Computed values

Y2Mg2Ru [I4/mmm] | r²SCAN | energy above hull 0.0 meV/atom | cohesive energy 3.84 eV/atom | states at Fermi level 0.47 per eV per atom | unenhanced Sommerfeld coefficient 5.60 mJ/(mol K²) | density 4.56 g/cm³
TmCrB4 [Pbam] | r²SCAN | energy above hull 0.0 meV/atom | states at Fermi level 0.03 per eV per atom | unenhanced Sommerfeld coefficient 0.48 mJ/(mol K²) | density 7.66 g/cm³ | net moment without 4f moments 0.00 μB per formula unit
Tl2ScPaSe4 [P2/m] | r²SCAN+rVV10 | energy above hull 68 meV/atom | cohesive energy 4.60 eV/atom | states at Fermi level 0.42 per eV per atom | unenhanced Sommerfeld coefficient 7.92 mJ/(mol K²) | density 7.58 g/cm³ | formation energy with spin-orbit coupling -1.241 eV/atom
La8CoRu2 [C2/m] | r²SCAN | energy above hull 71 meV/atom | cohesive energy 4.59 eV/atom | states at Fermi level 0.96 per eV per atom | unenhanced Sommerfeld coefficient 24.8 mJ/(mol K²) | density 6.48 g/cm³
Ti6ZnIn [Pm-3] | r²SCAN | energy above hull 28 meV/atom | cohesive energy 4.14 eV/atom | states at Fermi level 0.55 per eV per atom | unenhanced Sommerfeld coefficient 10.48 mJ/(mol K²) | density 5.69 g/cm³
La2NiPtSi4 [Amm2] | r²SCAN | energy above hull 85 meV/atom | cohesive energy 5.49 eV/atom | states at Fermi level 0.50 per eV per atom | unenhanced Sommerfeld coefficient 9.44 mJ/(mol K²) | density 7.07 g/cm³ | formation energy with spin-orbit coupling -0.878 eV/atom
Cu2Cl3 [Cc] | r²SCAN | energy above hull 27 meV/atom | cohesive energy 3.02 eV/atom | states at Fermi level 0.71 per eV per atom | unenhanced Sommerfeld coefficient 8.40 mJ/(mol K²) | density 3.51 g/cm³
NaPuBe2H8 [P-3] | r²SCAN | energy above hull 24 meV/atom | cohesive energy 2.86 eV/atom | states at Fermi level 0.03 per eV per atom | unenhanced Sommerfeld coefficient 0.8 mJ/(mol K²) | density 3.86 g/cm³ | formation energy with spin-orbit coupling -0.291 eV/atom
SrSn2Ge2 [P-3m1] | r²SCAN | energy above hull 105 meV/atom | cohesive energy 3.47 eV/atom | states at Fermi level 0.22 per eV per atom | unenhanced Sommerfeld coefficient 2.65 mJ/(mol K²) | density 5.56 g/cm³ | formation energy with spin-orbit coupling -0.256 eV/atom
Sc3ZrGe2C2 [P3m1] | r²SCAN | energy above hull 62 meV/atom | cohesive energy 5.90 eV/atom | states at Fermi level 0.21 per eV per atom | unenhanced Sommerfeld coefficient 3.92 mJ/(mol K²) | density 4.94 g/cm³
Mg2Pd8Bi [Immm] | r²SCAN | energy above hull 85 meV/atom | cohesive energy 3.85 eV/atom | states at Fermi level 0.33 per eV per atom | unenhanced Sommerfeld coefficient 8.6 mJ/(mol K²) | density 10.04 g/cm³ | formation energy with spin-orbit coupling -0.327 eV/atom
La3IrAg [P-1] | r²SCAN | energy above hull 38 meV/atom | cohesive energy 4.85 eV/atom | states at Fermi level 0.88 per eV per atom | unenhanced Sommerfeld coefficient 10.40 mJ/(mol K²) | density 8.04 g/cm³ | formation energy with spin-orbit coupling -0.478 eV/atom
Hf6GeAs3P2 [C2/m] | r²SCAN | energy above hull 80 meV/atom | cohesive energy 5.92 eV/atom | states at Fermi level 0.35 per eV per atom | unenhanced Sommerfeld coefficient 10.0 mJ/(mol K²) | density 10.37 g/cm³ | formation energy with spin-orbit coupling -1.127 eV/atom
VWPt14 [P4/mmm] | r²SCAN | energy above hull 24 meV/atom | cohesive energy 6.01 eV/atom | states at Fermi level 0.95 per eV per atom | unenhanced Sommerfeld coefficient 36.0 mJ/(mol K²) | density 20.32 g/cm³ | formation energy with spin-orbit coupling -0.227 eV/atom
LaY2InC [P4/mmm] | r²SCAN | energy above hull 46 meV/atom | cohesive energy 5.01 eV/atom | states at Fermi level 0.21 per eV per atom | unenhanced Sommerfeld coefficient 2.45 mJ/(mol K²) | density 5.73 g/cm³
CaSn5 [Cmmm] | r²SCAN | energy above hull 127 meV/atom | cohesive energy 3.21 eV/atom | states at Fermi level 0.46 per eV per atom | unenhanced Sommerfeld coefficient 6.54 mJ/(mol K²) | density 6.29 g/cm³ | formation energy with spin-orbit coupling -0.147 eV/atom